Computed values

r2SCAN+rVV10 predicts that sodium trihydrogen selenite [P2$_1$/c] has a cell volume V (24 atoms) of 274.3 Å³ and a volume per atom of 11.43 Å³.
r2SCANh gives Fr$_4$AuBr$_3$ (francium gold bromide) [Cmmm] a cell volume V (16 atoms) of 826.3 Å³.
PET-OMat-S (machine-learned potential) predicts that Cr$_3$Se$_4$ (chromium selenide) [P-1] (remark: doubtful) has a cell volume V (7 atoms) of 140.5 Å³.
r2SCAN-L gives intermetallic Hf$_3$Zn$_2$In [P4/mmm] a cell volume V (Z = 1) of 114.1 Å³.
r2SCAN+U predicts that BaMnCrO$_6$ (barium manganese chromium oxide) [Pmc2$_1$] has a cell volume V of 1068 Å³ and a number of formula units Z of 8.
DFT-PBEsol gives intermetallic TaHg$_2$ [Cmmm] a cell volume V (12 atoms) of 232.5 Å³ and a volume per atom of 19.37 Å³.
DFT-PBEsol gives intermetallic La$_5$In$_3$ [I4/mcm] a cell volume V of 993.5 Å³, a number of atoms in the cell of 32 and a volume per atom of 31.05 Å³.
DFT-r2SCAN gives LaSc4 [I4/m] a cell volume V (Z = 2) of 270.7 Å³.
DFT-r2SCAN gives rock-salt TiC [Fm-3m] a cell volume V of 81.25 Å³ and a number of atoms in the cell of 8.
r2SCAN+SOC gives Sc3Pt2Ga [P4/mmm] a cell volume V of 107.7 Å³ and a number of atoms in the cell of 6.
DFT-PBEsol predicts that BaZrPd$_2$Sb$_2$ (barium zirconium palladium antimonide) [P-3m1] has a cell volume V (6 atoms) of 144.1 Å³ and a volume per atom of 24.02 Å³.
DFT-r2SCAN predicts that hexagonal Laves phase Fe$_2$Ti has a cell volume V of 159.6 Å³ and a number of atoms in the cell of 12.
DFT-r2SCAN gives intermetallic Zr$_3$TiPd$_4$Sn$_4$ [P-43m] a cell volume V of 252.3 Å³ and a number of formula units Z of 1.
vdW-DF2 gives AsCuSSi [R3m] a cell volume V (hexagonal axes) of 259.2 Å³, a number of formula units Z of 3 and a volume per atom of 21.60 Å³.
DFT-PBE predicts that Sc3Ti3Al2Ge2 [P21/m] has a cell volume V (Z = 2) of 367.4 Å³.
r2SCAN+rVV10 predicts that CaLi$_2$OS [P6$_3$/mmc] has a cell volume V of 154.1 Å³, a number of atoms in the cell of 10 and a volume per atom of 15.41 Å³.
DFT-PBEsol predicts that CNZr$_2$ [R-3m] has a cell volume V (hexagonal axes, Z = 3) of 147.5 Å³.
DFT-r2SCAN gives Sr$_4$MgO$_5$ (strontium magnesium oxide) [I4/mmm] a cell volume V of 318.5 Å³, a number of atoms in the cell of 20 and a volume per atom of 15.92 Å³.
DFT-HSE06 predicts that rhombohedral KNbO3 [R3m] has a cell volume V (hexagonal axes) of 194.2 Å³ and a number of formula units Z of 3.
PET-OMat-S (machine-learned potential) gives YRu$_2$P$_2$ (yttrium ruthenium phosphide) [I4/mmm] a cell volume V of 157.0 Å³ and a number of atoms in the cell of 10.
AM05 gives AlBN$_3$Sc [P3m1] a cell volume V (6 atoms) of 60.62 Å³ and a volume per atom of 10.10 Å³.
SevenNet-l3i5 (machine-learned potential) gives IrPd$_2$NiGe$_2$ (iridium palladium nickel germanide) [P-4m2] a cell volume V (6 atoms) of 90.03 Å³.
DFT-HSE06 predicts that Rb2PdH4 [P42/mnm] has a cell volume V of 301.1 Å³, a number of atoms in the cell of 14 and a volume per atom of 21.50 Å³.
DFT-r2SCAN gives intermetallic Zr$_3$Pt$_2$CuAl$_3$ [P-62m] a cell volume V of 156.4 Å³, a number of formula units Z of 1 and a volume per atom of 17.38 Å³.